Computed values

Calculations on trigonal Ga2Ca2Se2S3 (space group P-3m1) with evGW0 from r2SCAN yield a minimum vertical QP gap in eigenvalue-only self-consistent GW with fixed W (evGW0) of 2.73 eV. With HSE, we obtain for a pair made of strontium replacing lanthanum and nitrogen replacing oxygen (SrLa–NO) in rhombohedral perovskite AlLaO3 an E_bind (neutral pair from neutral constituents, energy released on pairing) of 1.29 eV. Calculations on the Zn3P2(001)/ZrOS(100) interface, coincidence cell 2 with r2SCAN+rVV10 yield a work of interfacial separation of 1.01 J/m², a shortest film–substrate distance of 2.10 angstrom and a dipole-induced potential shift at the interface of 0.0655 eV. Calculations on hydrogen in an interstitial position (H_i) in low-temperature monoclinic BiBaO3 (space group P21/c) (under the most favorable growth conditions for the defect) with r2SCAN with HSE06 band edges (remark: further charges may be stable) yield a defect formation energy at the valence band maximum (q = -1) of 2.05 eV. With r2SCAN+D3(BJ), we obtain for rhombohedral PdNa2Cl6 (space group R-3) an average volume per atom of 23 Å^3/atom. With r2SCAN+rVV10, we obtain for triclinic C7H9Cl4Hg2NO (space group P-1) an energy above the hull (EAH) of 179 meV atom⁻¹, a cohesive energy of 4.07 eV/atom, a D_calc of 3.47 g/cc and a spin-orbit-corrected formation energy per atom of -0.347 eV/atom. Calculations on orthorhombic Cu2F3 (space group Imm2) with r2SCAN+U yield a magnetic moment at the Cu site of 0.42 Bohr magnetons. With HSE, we obtain for triclinic C13H13F3N2O2 (space group P-1) a calculated Eg^dir of 4.12 eV and a calculated E_gap with SO coupling of 4.09 eV. Calculations on orthorhombic MoTa7 (space group Cmmm) with r²SCAN yield a mean Bader charge on tantalum atoms of 0.09 e and a mean Bader charge on molybdenum atoms of -0.60 e. Calculations on PbZn2(BO3)2 (space group Pccn) with r²SCAN yield a Vzz(Pb) of -26.2 ×10²¹ V/m², an EFG asymmetry (Pb) of 0.65, a Vzz(Zn) of -1.89 ×10²¹ V/m², an EFG asymmetry (Zn) of 0.94, a size of the Zn NMR quadrupolar coupling CQ of 5.58 MHz and a max. NQR freq. (Zn) of 1.49 MHz. Calculations on rhombohedral Ga3Zn2Mg (space group R-3m) with r²SCAN yield a Zn 3d PDOS at EF (states/eV/Zn atom) of 0.010, a Ga 4s PDOS at EF (states/eV/Ga atom) of 0.097 and a Ga 4p PDOS at EF (states/eV/Ga atom) of 0.34. With r2SCAN+rVV10, we obtain for (HfO2)0.64(SiO2)0.36 glass (remark: a learned potential made the glass; this method failed its lab check; its conductivities tend to be low) an Allen-Feldman thermal conductivity at 600 K of 0.805 W m-1 K-1.